Calculated properties

Within DFT (r2SCAN), a (101) slab of tetragonal Ir2CaGe2 (I4/mmm) (Ge-terminated, with Ir beneath) is found to have an outward displacement of the outermost Ge atoms relative to the slab centre of 0.29 Å. Within DFT (r2SCAN), the (0001) surface of Al2WO6 (P-31m) (ending in half a plane of Al over 3 O) is found to have an outward displacement of the outermost Al atoms relative to the slab centre of -1.91 Å. A (001) slab of tetragonal FeMnCaP2 (I-4m2) (terminated by a half-occupied layer of Ca, with P beneath) was studied in DFT (r2SCAN), where its outward displacement of the outermost Ca atoms relative to the slab centre equals -0.38 Å. Within DFT (r2SCAN), a (100) slab of orthorhombic IrTiGe (Pnma) (Ti-terminated, with Ir beneath) is found to have an outward displacement of the outermost Ti atoms relative to the slab centre of -0.47 Å.